Computed values

TiSnO4 [Cmmm] by DFT-r2SCAN => calculated EP at the smallest direct gap 0.00 eV
Cu2As2O7 [C2/m] by r2SCAN+U => calculated EP at the smallest direct gap 0.01 eV, calculated blueshift of the optical absorption onset from the electronic band gap 0.13 eV, Δn at 589 nm 0.277, optical constant n at 589 nm 2.10
Sc2S3 [Fddd] by DFT-r2SCAN => calculated EP at the smallest direct gap 0.00 eV
K2NiTe2 [Immm] by r2SCAN+rVV10 => calculated EP at the smallest direct gap 0.00 eV
Mg2AsI3Br4 [P-3] by DFT-r2SCAN => calculated EP at the smallest direct gap 0.32 eV